{"formula": "CuTi3V2(PO4)6", "sg": "P1", "xc": "r2SCAN+U", "cell volume V (36 atoms) [Å³]": 436.7, "volume per atom [Å³]": 12.13}
{"formula": "Sc2PdCu", "sg": "P4/mmm", "xc": "DFT-r2SCAN", "volume of the unit cell [Å³]": 69.64, "number of formula units Z": 1}
{"formula": "DyGa", "sg": "Cmcm", "xc": "DFT-r2SCAN", "unit cell volume [Å³]": 189.0, "number of atoms in the cell": 8, "volume per atom [Å³]": 23.63}
{"formula": "ordered Cs0.5Na0.5H", "sg": "R3m", "xc": "PBEsol+D4", "unit-cell volume (hexagonal axes, 12 atoms) [Å³]": 246.9}
{"formula": "Ba2AlWO6", "sg": "I4/mmm", "xc": "r2SCAN+U", "unit cell volume (20 atoms) [Å³]": 251.6}
{"formula": "Ca4Mg6Zn3In", "sg": "P1", "xc": "DFT-HSE06", "volume of the unit cell (Z = 1) [Å³]": 359.1}
{"formula": "Ag4Cd3Zn", "sg": "P4/mmm", "xc": "DFT-r2SCAN", "unit cell volume [Å³]": 143.2, "number of formula units Z": 1}
{"formula": "Ag2CdGeSe3Te", "sg": "Cm", "xc": "PET-OMat-S (machine-learned potential)", "conventional cell volume [Å³]": 459.6, "number of formula units Z": 2, "volume per atom [Å³]": 28.73}